Simulation summary

According to r2SCAN+rVV10, BaAlGe (space group P-6m2) has a magnetic moment of 0.00 μB per formula unit.